{"formula": "monoclinic BaY4Si5O17", "sg": "P2_1/m", "xc": "DFT (r2SCAN)", "electron density of states mass [m_e]": 0.51, "effective density of conduction states at 300 K [per cm³]": 9e+18, "distance to the next conduction band [eV]": 0.21, "hole mass [m_e]": 14, "hole density of states mass [m_e]": 12, "effective density of valence states at 300 K [per cm³]": 1.1e+21}
{"formula": "wolframite-type InTaO4", "xc": "HSE06, on the structure from r2SCAN, of the electrons alone, at long wavelengths", "birefringence in HSE06": 0.074, "refractive index in HSE06": 2.061}
{"formula": "cubic CrIr3", "sg": "Pm-3m", "xc": "DFT-PBEsol", "formation energy [eV per atom]": -0.21}
{"formula": "tetragonal Na5Pr4Si4O16F", "sg": "I-4", "case": "Na-site vacancy, on the 2a site, fractional coordinates 0, 0, 0", "xc": "r2SCAN with HSE06 band edges", "remark": "further charges may be stable", "emission width at 300 K (electron capture at charge 0) [eV]": 0.75}